DFT results

PBEsol run on TaWN2 in Amm2 finished: unit cell volume = 248.7 Å³, number of formula units Z = 6
r²SCAN+SOC run on Na2LiNb3Rh3In3 in Imm2 finished: unit cell volume (Z = 2) = 398.5 Å³, volume per atom = 16.60 Å³
r²SCAN+rVV10 run on Pt(NH3)2(NO2)2 in C2/m finished: cell volume (Z = 2) = 281.1 Å³
revPBE run on A15 Mo3Ga finished: cell volume = 123.7 Å³, number of atoms in the cell = 8
LDA run on Ti4InC2Se in P-6m2 finished: volume of the unit cell = 109.2 Å³, number of atoms in the cell = 8
r2SCAN run on CsGaTe2 in C2/c finished: conventional cell volume = 672.8 Å³, number of atoms in the cell = 16
PBE run on rock-salt YN in Fm-3m finished: conventional cell volume (Z = 4) = 118.1 Å³, volume per atom = 14.76 Å³
r2SCAN run on Ba2FeMoO6 (barium iron molybdate) in Cmcm finished: unit cell volume (Z = 4) = 526.4 Å³
PET-OMAD-S (machine-learned potential) run on pyrochlore calcium pyrotantalate finished: unit cell volume = 1129 Å³, number of formula units Z = 8, volume per atom = 12.83 Å³
PBEsol run on Hf2FePtSb2 in I-42d finished: unit cell volume (Z = 4) = 468.8 Å³
SevenNet-l3i5+D3(BJ) (machine-learned potential) run on YGaN2 in C2/m finished: unit-cell volume (Z = 6) = 293.3 Å³
r2SCAN run on SrMo2O4(AsO4)2 in P21/c finished: volume of the unit cell (34 atoms) = 476.7 Å³, volume per atom = 14.02 Å³
HSE06 run on NaAlCr2O8 in C2/m finished: conventional cell volume (Z = 2) = 314.9 Å³
SCAN run on Ta4AlC2As in P-6m2 finished: conventional cell volume (Z = 1) = 112.3 Å³, volume per atom = 14.04 Å³
PBE+U run on BaBi2Mn2O8 in R-3 finished: unit cell volume (hexagonal axes, 39 atoms) = 708.2 Å³
r²SCAN+SOC run on In4NSb3 in P3m1 finished: unit cell volume (Z = 1) = 239.8 Å³
PBEsol run on ScTa2Ga4 in I4/mmm finished: cell volume = 236.2 Å³, number of formula units Z = 2
r²SCAN+rVV10 run on Li5Pd6In5 in R-3m finished: cell volume V (hexagonal axes) = 769.9 Å³, number of formula units Z = 3
Stillinger-Weber (force field) run on Hg3S2Te in P3m1 finished: unit cell volume = 165.5 Å³, number of atoms in the cell = 6, volume per atom = 27.59 Å³
GFN1-xTB (tight binding) run on rock-salt vanadium carbide finished: unit cell volume = 70.34 Å³, number of atoms in the cell = 8
SevenNet-0 (machine-learned potential) run on ZnN2O6 in Pa-3 finished: unit cell volume (36 atoms) = 444.7 Å³, volume per atom = 12.35 Å³
PET-OMat-S (machine-learned potential) run on CoNiSi4 in R-3m finished: unit cell volume (hexagonal axes) = 233.2 Å³, number of formula units Z = 3
PBEsol run on MgGaAlS2Te2 in P1 finished: volume of the unit cell = 186.7 Å³, number of atoms in the cell = 7
PBEsol run on CdIn2Se4 (cadmium indium selenide) in Aem2 finished: unit cell volume = 785.6 Å³, number of atoms in the cell = 28
r2SCAN run on SnHfO4 in Cmmm finished: volume of the conventional unit cell = 147.6 Å³, number of formula units Z = 2
r2SCAN run on Sc5SbTe5 in Cm finished: cell volume = 603.2 Å³, number of formula units Z = 2
r2SCAN run on strontiofluorite (strontium fluoride) finished: cell volume V (12 atoms) = 194.2 Å³
optB86b-vdW run on Sn2Sb2Po5 in P-3m1 finished: cell volume V (9 atoms) = 310.1 Å³, volume per atom = 34.46 Å³
PET-OMAD-S (machine-learned potential) run on AgGaTe2 (silver gallium telluride) in I-42d finished: volume of the conventional unit cell (16 atoms) = 480.1 Å³
HSE06 run on FeRh2In in P4/mmm finished: unit cell volume (4 atoms) = 60.03 Å³
r2SCAN run on Ba5Cd6 in P-6m2 finished: unit cell volume = 399.7 Å³, number of formula units Z = 1, volume per atom = 36.33 Å³
PET-MAD-S 1.6 (machine-learned potential) run on Sc5Al2N7 in R-3m finished: unit cell volume (hexagonal axes) = 436.6 Å³, number of atoms in the cell = 42